Computed values

HSE06 run on Br6 Mn1 Pt1 [R3̄, rhombohedral] finished: conventional cell volume (hexagonal axes, 24 atoms) = 645.5 Å³, volume per atom = 26.89 Å³
vdW-DF-cx run on F4 Li2 Pd1 [P1̄, triclinic] finished: conventional cell volume = 92.19 Å³, number of formula units Z = 1
HSEsol run on Bi1 La2 Sb1 Zr2 [Fmm2, orthorhombic] finished: conventional cell volume (24 atoms) = 666.9 Å³
r2SCAN run on BaYSe2F [P4/mmm] finished: conventional cell volume (5 atoms) = 136.0 Å³
PET-MAD-S 1.6 (machine-learned potential) run on hcp Mg [P63/mmc] finished: conventional cell volume = 45.53 Å³, number of atoms in the cell = 2
r2SCAN run on Mg1 O8 P2 Pb1 [C2/m, monoclinic] finished: conventional cell volume = 285.9 Å³, number of formula units Z = 2
HSE06 run on As1 Bi1 Ca1 Cd1 Sr1 [Cmc2₁, orthorhombic] finished: conventional cell volume (Z = 4) = 613.4 Å³
LDA run on tetragonal SiS₂ finished: conventional cell volume (Z = 4) = 249.3 Å³, volume per atom = 20.77 Å³
r2SCAN run on Nb2FeP [P21/m] finished: conventional cell volume = 117.8 Å³, number of formula units Z = 2, volume per atom = 14.73 Å³
r2SCAN+rVV10 run on Br1 Cs3 Ge2 Pt2 [Cmcm, orthorhombic] finished: conventional cell volume (Z = 4) = 1155 Å³
vdW-DF run on Ba2SrMgO [P4/mmm] finished: conventional cell volume = 170.8 Å³, number of formula units Z = 1, volume per atom = 34.15 Å³
HSEsol run on Ge3Te4 [Pna21] finished: conventional cell volume (28 atoms) = 845.9 Å³